LiSrHfNbO₆ (space group F4̄3m); SCAN; unit-cell volume (40 atoms) 517.6 Å³
pyrite-type PtP₂; r²SCAN; unit cell volume 187.7 Å³; number of atoms in the cell 12
La₂Ru₂Al₂C (space group C2/m); GGA-PBEsol; cell volume 272.6 Å³; number of formula units Z 2; volume per atom 19.47 Å³
BaCdCl₄ (space group I4₁/a); r2SCAN+rVV10; unit cell volume (Z = 4) 702.0 Å³
GaSF (space group Amm2); r2SCAN+D3(BJ) (remark: doubtful: two programs disagree under rev-vdW-DF2); volume of the unit cell 110.9 Å³; number of formula units Z 2
AlGaPAs (space group Pmc2₁); GGA-PBEsol; unit-cell volume 172.0 Å³; number of formula units Z 2; volume per atom 21.50 Å³
Co₂Pd₂Ni₅ (space group C2/m); r²SCAN; cell volume 209.6 Å³; number of atoms in the cell 18; volume per atom 11.64 Å³
SnSO₃ (space group P2₁/m); r²SCAN (remark: doubtful); volume of the unit cell (10 atoms) 157.5 Å³
Zr3Ru2Cu (space group Cmmm); PET-OMat-S (machine-learned potential); unit cell volume (12 atoms) 210.2 Å³; volume per atom 17.52 Å³
Ti7Mo2C6Sb2 (space group C2/m); r²SCAN; cell volume V (34 atoms) 455.6 Å³
Ba₂CdGa₇ (space group P4̄m2); PET-OMat-S (machine-learned potential); volume of the unit cell 240.3 Å³; number of atoms in the cell 10
CaTiF6 (space group Fm-3m); r2SCAN0; volume of the unit cell (Z = 4) 552.0 Å³; volume per atom 17.25 Å³
CaTeO₃ (space group Pnma); HSE; cell volume 304.4 Å³; number of atoms in the cell 20
Cs₂ClBr (space group P4mm); PET-OMAD-S (machine-learned potential); volume of the conventional unit cell 429.3 Å³; number of formula units Z 3
EuPd₂Si₂ (space group I4/mmm); r2SCAN+D3; unit cell volume 174.5 Å³; number of atoms in the cell 10
BaSrCuAs₂ (space group Cmc2₁); PET-OMat-S (machine-learned potential) (remark: doubtful: it relaxed to a cell whose proportions differ from the given one's by over 8%); unit-cell volume 593.0 Å³; number of atoms in the cell 20
LiNbN2 (space group R-3m); PET-OMAD-S (machine-learned potential); unit cell volume (hexagonal axes, 12 atoms) 148.1 Å³
Co₂O₃ (space group C2/m); r2SCAN+U+rVV10; unit-cell volume 104.2 Å³; number of formula units Z 2
Mg₃Cu₂In (space group P4/mmm); GGA-PBEsol; volume of the conventional unit cell (Z = 1) 105.2 Å³; volume per atom 17.53 Å³
Cs₃Rb₃MgF₈ (space group R3̄m); r²SCAN; unit cell volume (hexagonal axes) 1069 Å³; number of formula units Z 3
rock-salt CdO; GGA-PBE; cell volume (Z = 4) 109.1 Å³
L10 TiAl; GGA-PBEsol; volume of the unit cell 31.56 Å³; number of formula units Z 1
AgAlSnS₄ (space group I4̄); MACE-MPA-0+D3(BJ) (machine-learned potential); unit-cell volume 323.1 Å³; number of formula units Z 2; volume per atom 23.08 Å³
W; rev-vdW-DF2; conventional cell volume 31.64 Å³; number of atoms in the cell 2; volume per atom 15.82 Å³
RbK₃Ag₄Se₄ (space group I4mm); GGA-PBEsol; unit cell volume 615.3 Å³; number of formula units Z 2
HgBe3CrCl8 (space group C2); r2SCAN+U; unit-cell volume (26 atoms) 608.7 Å³; volume per atom 23.41 Å³
Rb₂PtF₆ (space group P3̄m1); r²SCAN; unit cell volume (9 atoms) 146.2 Å³
C₁₆H₂₂N₂O₂₀P₄Zn₃ (space group P1̄); r2SCAN+rVV10; unit cell volume (Z = 1) 645.9 Å³
TiAg₄ (space group Immm); GGA-PBEsol (remark: doubtful: it relaxed to a cell whose proportions differ from the given one's by over 8%); conventional cell volume (Z = 2) 164.3 Å³; volume per atom 16.43 Å³
Ga₆N₅P (space group R3); HSE; unit cell volume (hexagonal axes, 36 atoms) 455.7 Å³; volume per atom 12.66 Å³
K₃ZnHg₂Sb₃ (space group R32); revPBE+D3(BJ); conventional cell volume (hexagonal axes) 893.5 Å³; number of atoms in the cell 27
ZrS (space group P6₃/mmc); PET-OMat-S (machine-learned potential); unit-cell volume (Z = 2) 70.80 Å³; volume per atom 17.70 Å³